Simulation summary

ordered MnCoNiIn$_{0.5}$Ga$_{0.5}$ in P$\bar{4}$m2, #115 was studied in r2SCAN, where its zz component of the Co electric-field-gradient tensor in its principal axis system equals -0.86 ×10²¹ V/m², its (V$_{xx}$ − V$_{yy}$)/V$_{zz}$ at the Co site equals 0.39, its Co quadrupolar coupling constant C$_{Q}$ (absolute value) equals 8.75 MHz, its maximum cobalt nuclear quadrupole resonance (NQR) frequency equals 1.85 MHz, its zz component of the Ni electric-field-gradient tensor in its principal axis system equals -0.38 ×10²¹ V/m² and its (V$_{xx}$ − V$_{yy}$)/V$_{zz}$ at the Ni site equals 0.36.
Within r2SCAN, Ca2LaNi in Amm2 is found to have a zz component of the La electric-field-gradient tensor in its principal axis system of -7.17 ×10²¹ V/m², a (V$_{xx}$ − V$_{yy}$)/V$_{zz}$ at the La site of 0.12, a La quadrupolar coupling constant C$_{Q}$ (absolute value) of 35.7 MHz, a maximum lanthanum nuclear quadrupole resonance (NQR) frequency of 7.65 MHz, a zz component of the Ni electric-field-gradient tensor in its principal axis system of -7.91 ×10²¹ V/m² and a (V$_{xx}$ − V$_{yy}$)/V$_{zz}$ at the Ni site of 0.29.